- Li3CuO2 (space group Ibam), neutral oxygen monovacancy: r2SCAN with the RPA's correction RPA-corrected oxygen vacancy formation energy 5.42 eV
- Ti3Co2Al3 (space group P-62m): r²SCAN DOS within ~0.2 eV of E_F 0.424 states/eV per atom, VRH shear modulus G 84.26 GPa, Young's modulus E in the Hill approximation 212.6 GPa, C11 266.0 GPa, C12 102.0 GPa, C13 93.01 GPa